Calculated properties

compound & symmetry & functional & result \\
\hline
orthorhombic Pb₂ZrTiO₆ (lead zirconium titanium oxide) & Amm2 & PBE & unit cell volume 289.7 Å³; number of atoms in the cell 20; volume per atom 14.48 Å³ \\
TaIrCo & P63/mmc & MACE-MPA-0 (machine-learned potential) & unit cell volume 84.21 Å³; number of atoms in the cell 6; volume per atom 14.04 Å³ \\
trigonal GaB₃As₃Sb & P3m1 & SevenNet-0+D3(BJ) (machine-learned potential) & unit cell volume (8 atoms) 132.7 Å³ \\
trigonal Mn-Ru-Co compound MnRu₂Co & P3m1 & PET-OMat-S (machine-learned potential) & unit cell volume (Z = 1) 49.09 Å³; volume per atom 12.27 Å³ \\
Sn2Ta2O7 & Fd-3m & vdW-DF2 & unit cell volume 1293 Å³; number of atoms in the cell 88 \\
monoclinic MgHgSe₂ (magnesium mercury selenide) & P2₁/m & PBEsol & unit cell volume 194.0 Å³; number of formula units Z 2 \\
NbPtSn & P63/mmc & LDA & unit cell volume 103.4 Å³; number of formula units Z 2 \\
trigonal SnSb₁₁ (tin antimonide) & P3m1 & r2SCAN+rVV10 & unit cell volume 365.0 Å³; number of atoms in the cell 12 \\